Formula & Space group & System & Theory & Remark & Result & observed \\
\hline
KGa & Pnma, no. 62 & - & r2SCAN & - & shortest Ga–Ga distance 2.40 Å; d$_{NN}$(K–Ga) 3.54 Å & - \\
OsSi & Pm$\bar{3}$m, no. 221 & - & r2SCAN & - & mass density 14.33 g/cm³; formation energy with respect to competing phases 27 meV atom⁻¹; cohesive energy 6.74 eV per atom; electronic DOS g(E$_F$) 0.13 per eV per atom & density 13.98 g/cm³ (CsCl type) \\
Fm-3m PbS(110) on P4mm PbTiO3(210), fit 3 & - & - & r2SCAN+rVV10 with HSE06 band edges & - & valence-band edge of PbS above that of PbTiO$_3$ 1.22 eV; conduction-band edge of PbS above that of PbTiO$_3$ -1.20 eV & - \\
FeAl$_2$O$_4$ & I4$_1$/amd, no. 141 & at 600 K & r2SCAN+U & - & phonon thermal conductivity in the a direction inside one 100 nm grain 5.6 W m-1 K-1; lattice thermal conductivity κ$_L$ of an individual 100 nm crystallite along the b axis 5.6 W m-1 K-1; κ$_L$ ∥ c (within one 100 nm grain) 4.7 W m-1 K-1 & - \\
Ba$_2$PdZnAl$_6$ & R$\bar{3}$m, no. 166 & - & r2SCAN & - & mean Bader atomic volume of barium 29.3 Å3; mean Bader atomic volume of palladium 38.1 Å3; mean Bader atomic volume of zinc 25.4 Å3; mean Bader atomic volume of aluminum 18.8 Å3 & - \\
C2/c Nb2O5(100) on P3121 GeO2(10-10) & - & - & r2SCAN+rVV10 & - & minimum interfacial distance 1.75 Å & - \\
C14H12F12I2N2 & P-1 & - & HSE06 & - & theoretical direct band gap 5.12 eV; theoretical band gap including spin-orbit coupling 4.95 eV; theoretical spin-orbit-corrected direct band-gap energy 4.99 eV & - \\
KLiSO$_4$ & P31c, no. 159 & - & r2SCAN & - & hole eff. mass (ab plane) 9.6 m0; c-axis hole effective mass 2.4 m0 & - \\
Cd$_2$Br$_3$Cl & Pm, no. 6 & - & r2SCAN+rVV10 & - & area-normalized exfoliation energy 12.0 meV/Å^2; energy cost per atom of exfoliating a layer 54 meV atom⁻¹; vacuum potential jump across the isolated layer 0.05 eV; vertical distance between the top and bottom atoms of a layer 3.18 Å; monolayer strain on release from the crystal -0.2 % & - \\
TaWS$_3$Se & P3m1, no. 156 & - & rVV10 & - & formation energy -0.91 eV per atom & - \\
KIrCl2F4 & P42/mcm & - & r2SCAN & - & EFG V$_{zz}$ (K) -1.11 ×10²¹ V/m²; EFG asymmetry parameter η at the K site 0.00; abs(C$_Q$) for K 1.62 MHz; maximum potassium nuclear quadrupole resonance (NQR) frequency 0.811 MHz; EFG V$_{zz}$ (Cl) 21.2 ×10²¹ V/m²; EFG asymmetry parameter η at the Cl site 0.40 & - \\
IrCo & I4$_1$/amd, no. 141 & neutral Co vacancy, 36-atom cell & PBEsol & doubtful & total spin moment m$_s$ of the cell 13.72 μ_B & - \\
high-temperature monoclinic BiPO$_4$ & - & holes & r2SCAN with spin–orbit coupling & - & largest ratio of power factor to scattering time at 300 K with a thermopower of at least 100 μV/K in magnitude 11 ×10¹⁰ W/(m K² s) & - \\
CaYIn$_2$ & P4/mmm, no. 123 & - & r2SCAN & - & 450 nm reflectance 66 %; 550 nm reflectance 62 %; 633 nm reflectance 58 %; 650 nm reflectance 56 % & - \\
(20$\bar{1}$)-oriented Cu$_2$Al$_2$SeS$_3$ surface & C2, no. 5 & Cu-terminated, with S beneath, from the bulk band edges & HSE06 & - & surface IP 6.06 eV & - \\
SrAuAs & P$\bar{6}$m2, no. 187 & - & HSE06 & - & theoretical band gap including spin-orbit coupling 0.00 eV & - \\
Y2MgSe4 & Fd-3m & holes & HSE06 with spin–orbit coupling & - & absolute Seebeck coefficient S(T = 900 K) at doping level N = 1e+18 cm⁻³ 674 μV/K; absolute Seebeck coefficient S(T = 900 K) at doping level N = 1e+19 cm⁻³ 476 μV/K; absolute Seebeck coefficient S(T = 900 K) at doping level N = 1e+20 cm⁻³ 281 μV/K; absolute Seebeck coefficient S(T = 900 K) at doping level N = 1e+21 cm⁻³ 111 μV/K & - \\
KPH4 & Cmcm & - & r2SCAN & - & c-axis hole effective mass 0.48 m0; m*$_h$,a 1.6 m0; b-axis hole mass m$_h$,b 3.0 m0 & - \\
Ga$_8$As$_7$P & F$\bar{4}$3m, no. 216 & holes & PBEsol on HSE06 bands with spin–orbit coupling & - & μ$_{drift}$ (300 K) 450 cm²/Vs; weighted mobility (T = 300 K) 220 cm²/Vs; D(300 K) 12 cm²/s; momentum relaxation time at 300 K 100 fs; acoustic-phonon resistivity share ρ$_{ac}$/ρ to the nearest 5% 20; conductivity effective mass at 300 K 0.40 m0 & - \\
Na$_2$YPaS$_4$ & P2/m, no. 10 & - & r2SCAN & - & electronic density of states N(E$_F$) with SO coupling 0.31 per eV per atom & - \\
AgIn6Sn & P-1 & - & r2SCAN & - & ε″ (interband, 0.5 eV) 169; ε″ (interband, 0.75 eV) 116; ε″ (interband, 1 eV) 71; ε″ (interband, 1.25 eV) 45; ε″ (interband, 1.5 eV) 32; ε″ (interband, 2 eV) 16 & - \\
Ba$_2$SrS$_3$ & P$\bar{3}$m1, no. 164 & electrons & r2SCAN with spin–orbit coupling & - & absolute Seebeck coefficient S(T = 300 K) at doping level N = 1e+18 cm⁻³ -503 μV/K; absolute Seebeck coefficient S(T = 300 K) at doping level N = 1e+19 cm⁻³ -307 μV/K; absolute Seebeck coefficient S(T = 300 K) at doping level N = 1e+20 cm⁻³ -130 μV/K; absolute Seebeck coefficient S(T = 300 K) at doping level N = 1e+21 cm⁻³ -32 μV/K & - \\
Fe$_2$Ni$_7$ & P$\bar{6}$2m, no. 189 & - & r2SCAN-L & - & N(E) within ~0.2 eV of E$_F$ 0.856 states/eV per atom; degree of spin polarisation around E$_F$ -64.97 %; max. atomic spin moment m$_s$ 2.771 μ_B & - \\
Na$_2$IrN & P$\bar{3}$m1, no. 164 & - & r2SCAN & - & electronic density of states N(E$_F$) with SO coupling 0.18 per eV per atom; cohesive energy with SOC 3.52 eV per atom & - \\